Computed values

Within DFT-PBEsol, HgCd5S6 (space group P31m) is found to have a computed smallest direct gap of 0.795 eV. CrBiO3 (space group R3c) was studied in DFT-r2SCAN, where its computed smallest direct gap equals 2.383 eV. Within ωB97X, Ga2B4As3Sb3 (space group P3m1) is found to have a computed smallest direct gap of 5.434 eV. Within HSE06+D3, C8H8O2Te2 (space group P-1) (+0.5% isotropic strain within the (001) plane) is found to have a computed smallest direct gap of 1.285 eV. MgHgGe2P4 (space group I-4) (+2.4% uniaxial strain along [001]) was studied in DFT-HSE06, where its computed smallest direct gap equals 1.892 eV, its median energy of the optical transitions equals 4.757 eV, its energy relative to the unstrained cell equals 2.443 meV/atom and its uniaxial stress, positive in tension equals 1.563 GPa. NbBaSbO6 (space group Cm) was studied in DFT-HSE06, where its computed smallest direct gap equals 4.713 eV. Within SCAN0, Ge2N2O (space group Imm2) is found to have a computed smallest direct gap of 5.516 eV. C16H11ClO (space group P1) (+1% biaxial strain in the (001) plane) was studied in PBEsol+D3, where its computed smallest direct gap equals 2.176 eV.